Computed values

According to r2SCAN, Ra$_2$BaIrO$_6$ (#2) has a volume of the conventional unit cell of 850.0 Å³ and a number of formula units Z of 5. According to r2SCAN, TlAgCa2O4 (Cmmm) has a unit cell volume of 222.7 Å³ and a number of formula units Z of 2. At the WC level, CuAu-type copper indium sulfide shows a volume of the unit cell of 84.45 Å³ and a number of atoms in the cell of 4. At the RPBE level, Lu$_2$HfSiO$_7$ (#8) shows a volume of the unit cell of 324.6 Å³ and a number of formula units Z of 2. According to r2SCAN, ReMn$_2$AlC (#123) has a volume of the conventional unit cell of 63.15 Å³ and a number of formula units Z of 1. According to r2SCAN, Mo3B4 (Immm) has a unit cell volume of 134.4 Å³ and a number of atoms in the cell of 14. According to HSE06, YTaN$_2$ (#194) has a cell volume V of 95.36 Å³, a number of atoms in the cell of 8 and a volume per atom of 11.92 Å³. At the r2SCAN level, Ba$_4$Hf$_3$RuO$_{12}$ (#123) shows a volume of the unit cell (20 atoms) of 281.7 Å³ and a volume per atom of 14.09 Å³.